Calculated properties

r2SCAN gives tetragonal CdCuAgSiTe₄ (I-4, No. 82) a mean static relative permittivity ε_s of 12.4, a mean polar optical phonon energy of 19 meV and an average phonon energy of 17 meV.

r2SCAN predicts that In2Si2O7 (C2/m) has a mean static relative permittivity ε_s of 8.6, a mean polar optical phonon energy of 67 meV and an average phonon energy of 57 meV.